First-principles data

| Crystal | Case | Functional | Remark | Result |
|---|---|---|---|---|
| glassy Nb2O5 | Zr atom occupying a Nb site (ZrNb), EF pinned at the VBM, reservoirs: ω-Zr and bcc Nb, site-averaged | r2SCAN meta-GGA | the same calculation in HSE06 failed its lab check; a learned potential made the glass | formation energy (charge 0) 0.25 eV; formation energy (charge -1) 0.71 eV; formation energy (charge -2) 3.86 eV |
| glassy Zr2Al2O7 | C at an interstitial site (C_i), site-averaged, EF at VBM, referenced to graphite | r2SCAN meta-GGA | the same calculation in HSE06 failed its lab check; a learned potential made the glass | formation energy (charge -2) 10.11 eV; formation energy (charge -3) 13.81 eV; formation energy (charge -4) 16.84 eV |
| glassy WO3 | Co atom occupying a W site (CoW), averaged over sites, Fermi level at the valence band maximum, referenced to fcc Co and bcc W | r2SCAN meta-GGA | the same calculation in HSE06 failed its lab check; a learned potential made the glass | formation energy (charge 0) 7.44 eV; formation energy (charge -1) 8.69 eV; formation energy (charge -2) 9.70 eV; formation energy (charge -3) 11.27 eV; formation energy (charge -4) 13.61 eV |
| Al2O3 | neutral O vacancy defect (VO), corundum, charge state 0 | RPA+ on r2SCAN's orbitals | this method missed its lab check | formation energy (against half a free O2 molecule) 7.51 eV |
| glassy GeO2 | Ru atom occupying a Ge site (RuGe), averaged over sites, EF = E_VBM, μ_Ru from hcp Ru and μ_Ge from elemental Ge | r2SCAN meta-GGA | the same calculation in HSE06 failed its lab check; a learned potential made the glass | formation energy (charge +2) 1.92 eV; formation energy (charge +1) 2.23 eV; formation energy (charge 0) 3.88 eV; formation energy (charge -1) 7.11 eV; formation energy (charge -2) 11.62 eV |
| glassy SiO2 | F at an interstitial site (F_i), averaged over sites, EF = E_VBM, relative to F2 molecules | HSE06 hybrid DFT | this method failed its lab check; a learned potential made the glass; HSE06 spreads holes too much in silica | formation energy (charge -1) 2.35 eV |
| glassy LaAlO3 | Cl atom occupying an O site (ClO), site-averaged, EF − E_VBM = 0, reservoirs: Cl2 molecules and O2 molecules | HSE06 hybrid DFT | this method failed its lab check; a learned potential made the glass; the carrier often lies away from the defect | formation energy (charge 0) 4.45 eV; formation energy (charge -1) 8.99 eV |
| glassy Si4N2O5 | F atom occupying an O site (FO), site-averaged, EF − E_VBM = 0, reservoirs: F2 molecules and O2 molecules | r2SCAN meta-GGA | the same calculation in HSE06 failed its lab check in oxides; a learned potential made the glass | formation energy (charge +1) -0.35 eV; formation energy (charge 0) 1.90 eV; formation energy (charge -1) 4.85 eV |
| glassy La2Si2O7 | Li at an interstitial site (Li_i), site-averaged, EF at the VBM, referenced to bcc Li | r2SCAN meta-GGA | the same calculation in HSE06 failed its lab check; a learned potential made the glass | formation energy (charge +1) -4.04 eV; formation energy (charge 0) 0.08 eV |
| Cu2O | neutral O vacancy, cuprite, charge 0 | CCSD(T) embedded in RPA+ | this method missed its lab check | formation energy (against half a free O2 molecule) 2.40 eV |
| glassy HfSiO4 | Lu atom occupying a Hf site (LuHf), site-averaged, EF at VBM, referenced to hcp Lu and hcp Hf | r2SCAN meta-GGA | the same calculation in HSE06 failed its lab check; a learned potential made the glass | formation energy (charge 0) 2.26 eV; formation energy (charge -1) 2.75 eV |
| amorphous TiO2 | interstitial Co, mean over sites, Fermi level at the valence band's top, against fcc Co | r2SCAN meta-GGA | the same calculation in HSE06 failed its lab check; a learned potential made the glass | formation energy (charge +3) -5.17 eV; formation energy (charge +2) -4.11 eV; formation energy (charge +1) -1.59 eV; formation energy (charge 0) 1.26 eV |
| glassy SiN1.333 | Ta atom occupying a Si site (TaSi), site average, Fermi energy at the valence-band edge, relative to body-centred cubic tantalum and elemental silicon | r2SCAN meta-GGA | the same calculation in HSE06 failed its lab check in oxides; a learned potential made the glass | formation energy (charge +1) -0.02 eV; formation energy (charge 0) 1.79 eV; formation energy (charge -1) 3.55 eV |
| glassy ZnSnO3 | B at an interstitial site (B_i), site-averaged, EF at the VBM, referenced to α-rhombohedral B | r2SCAN meta-GGA | the same calculation in HSE06 failed its lab check; a learned potential made the glass; only 2 of 6 sites gave a value | formation energy (charge +2) -4.68 eV |
| amorphous Ga2O3 | Sb on Ga's site, mean over sites, Fermi level at the valence band's top, against rhombohedral Sb and α-Ga | r2SCAN meta-GGA | the same calculation in HSE06 failed its lab check; a learned potential made the glass | formation energy (charge +2) -0.69 eV; formation energy (charge +1) 1.37 eV; formation energy (charge 0) 2.79 eV; formation energy (charge -1) 6.65 eV |
| glassy ZrO2 | Sb atom occupying a Zr site (SbZr), site-averaged, EF at the VBM, relative to rhombohedral Sb and ω-Zr | r2SCAN meta-GGA | the same calculation in HSE06 failed its lab check; a learned potential made the glass | formation energy (charge +1) 4.92 eV; formation energy (charge 0) 7.88 eV; formation energy (charge -1) 9.74 eV |